{"compound": "stibnite (Sb2S3)", "method": "HSEsol", "conventional cell volume [Å³]": 484.0, "number of formula units Z": 4}
{"compound": "Sn2GeSiO8", "space_group": "R3m, rhombohedral", "method": "rigid-ion Morse (force field)", "unit-cell volume (hexagonal axes) [Å³]": 849.4, "number of formula units Z": 3}
{"compound": "CsCdAlTe3", "space_group": "C2221", "method": "DFT (r2SCAN)", "volume of the conventional unit cell (24 atoms) [Å³]": 955.7}
{"compound": "Rb3TeH", "space_group": "Pm-3m, cubic", "method": "DFT (PBEsol)", "unit cell volume [Å³]": 169.8, "number of formula units Z": 1, "volume per atom [Å³]": 33.95}
{"compound": "LiAuAl2Se4", "space_group": "I-42m, tetragonal", "method": "hybrid DFT (HSE06)", "volume of the unit cell (16 atoms) [Å³]": 375.1}
{"compound": "La5ScRh2Zn4", "space_group": "I4mm, tetragonal", "method": "PET-MAD-S 1.6 (machine-learned potential)", "unit-cell volume [Å³]": 567.7, "number of formula units Z": 2}
{"compound": "PtTeSe", "space_group": "P3m1", "method": "HISS", "remark": "doubtful: it relaxed to a cell whose proportions differ from the given one's by over 8%", "unit cell volume [Å³]": 76.47, "number of formula units Z": 1, "volume per atom [Å³]": 25.49}
{"compound": "TiGe2O6", "space_group": "C2, monoclinic", "method": "hybrid DFT (HSE06)", "unit cell volume [Å³]": 283.9, "number of formula units Z": 2}
{"compound": "GeSiO4", "space_group": "P21, monoclinic", "method": "DFT (PBEsol)", "unit cell volume (12 atoms) [Å³]": 186.0, "volume per atom [Å³]": 15.50}
{"compound": "CsI3", "space_group": "Pnma, orthorhombic", "method": "r2SCAN+rVV10", "unit-cell volume [Å³]": 743.0, "number of atoms in the cell": 16, "volume per atom [Å³]": 46.44}
{"compound": "SrPt3Al2", "space_group": "P6/mmm, hexagonal", "method": "mBEEF", "unit cell volume [Å³]": 107.1, "number of formula units Z": 1}
{"compound": "SnSi3C2Ge2", "space_group": "Pm", "method": "GFN1-xTB (tight binding)", "volume of the unit cell [Å³]": 136.1, "number of formula units Z": 1}
{"compound": "Ba3AsPO2Se6", "space_group": "P3m1", "method": "DFT (PBEsol)", "unit-cell volume (Z = 1) [Å³]": 354.7, "volume per atom [Å³]": 27.29}
{"compound": "Y5Rh3", "space_group": "P63/mcm", "method": "DFT (PBE)", "cell volume (Z = 2) [Å³]": 376.3, "volume per atom [Å³]": 23.52}
{"compound": "K3Cr2P3S12", "space_group": "P21/c, monoclinic", "method": "BEEF-vdW", "remark": "it relaxed far from the starting structure", "conventional cell volume [Å³]": 2262, "number of formula units Z": 4}
{"compound": "BaCdSbF", "space_group": "P4/nmm, tetragonal", "method": "DFT (PBEsol)", "volume of the conventional unit cell [Å³]": 199.5, "number of formula units Z": 2}